Computed values

the study of adsorption in HSE06 (starting from r2SCAN+rVV10's structures) run on orthorhombic Ga2 Se2 Sr1 Te2 [Cccm], (011) facet finished: HSE06 adsorption energy of O = 1.23 eV, HSE06 adsorption energy of S = 0.28 eV, E_ads(O) − E_ads(S) (HSE06) = 0.95 eV
the study of adsorption in HSE06 (starting from r2SCAN's structures) run on hexagonal Sc-Pd-In compound Sc3Pd2In3 [P-62m], (10-10) facet finished: HSE06 adsorption energy of O = -2.329 eV